Calculated properties

| Formula | Symmetry | Functional | Remark | Result |
|---|---|---|---|---|
| Pd-Ni-In compound Pd6NiIn2 | C2/m | PET-OMat-S (machine-learned potential) | - | unit cell volume (18 atoms) 287.0 Å³; volume per atom 15.94 Å³ |
| europium copper antimonide (Eu3Cu3Sb4) | I-43d | PBE+U | - | unit cell volume 992.0 Å³; number of atoms in the cell 40 |
| sodium lithium zinc sulfide (Na2Li2Zn3S5) | R3m | DFT (r2SCAN) | - | unit cell volume (hexagonal axes) 662.4 Å³; number of atoms in the cell 36 |
| AlGa3Se4TeS | Pm | hybrid DFT (HSE06) | - | unit cell volume (20 atoms) 569.5 Å³ |
| NbS3-V | P21/m | DFT (PBE) | - | unit cell volume 164.0 Å³; number of formula units Z 2 |
| Ti-Ga compound Ti3Ga | Pm-3n | DFT (PBEsol) | - | unit cell volume 125.5 Å³; number of atoms in the cell 8 |
| Zr-W-Mo compound ZrWMo2 | Fm-3m | DFT (LDA) | - | unit cell volume (Z = 4) 257.2 Å³ |
| cesium cadmium sulfide (Cs2CdS2) | Ibam | rev-vdW-DF2 | - | unit cell volume 710.2 Å³; number of formula units Z 4 |
| Cd24Be7PdSe32 | P-43m | r²SCAN+rVV10 | - | unit cell volume 1623 Å³; number of formula units Z 1; volume per atom 25.36 Å³ |
| La-Ag-Ga-Al compound LaAgGa2Al | I-4m2 | PET-OMat-S (machine-learned potential) | - | unit cell volume (Z = 2) 208.1 Å³ |
| CsRb2Na3Bi2 | R-3m | DFT (r2SCAN) | - | unit cell volume (hexagonal axes) 1093 Å³; number of formula units Z 3 |
| HfSbI | Pmmn | r²SCAN+D4 | - | unit cell volume 196.7 Å³; number of formula units Z 2; volume per atom 32.78 Å³ |
| ordered HgSe0.4Te0.6 | R3m | Stillinger-Weber (force field) | - | unit cell volume (hexagonal axes) 941.8 Å³; number of atoms in the cell 30 |
| PbRuO3 | P21/m | SevenNet-0+D3(BJ) (machine-learned potential) | doubtful: it relaxed to a cell whose proportions differ from the given one's by over 8% | unit cell volume (Z = 2) 132.9 Å³ |
| Sc-Ta-Ag-Ga compound ScTaAg2Ga2 | Pmc21 | MACE-MPA-0 (machine-learned potential) | - | unit cell volume 213.3 Å³; number of formula units Z 2 |
| TiSi3Se4S4 | P-4 | vdW-DF-cx | - | unit cell volume 286.1 Å³; number of formula units Z 1 |